MnTcO3 [R3c] by HSE06 → total spin moment per formula unit 0.00 μB
Sc5Sn3 [P63/mcm] by BLYP → total spin moment per formula unit 0.00 μB
YB6 [Pm-3m] by r2SCAN → total spin moment per formula unit 0.00 μB
CuVSeTe [Pmm2] by LDA → total spin moment per formula unit 0.00 μB
CaCo3Cu5 [P3m1] by r2SCAN (remark: the magnetic order is undecided) → total spin moment per formula unit 5.44 μB
Mo3ReS8 [P-6m2] by r2SCAN (remark: another spin order may be lower) → total spin moment per formula unit 0.83 μB
La3BiSe3 [P4/nmm] by r2SCAN+rVV10 → total spin moment per formula unit 0.00 μB
LuVO3 [Fddd] by r2SCAN+U → total spin moment per formula unit 0.00 μB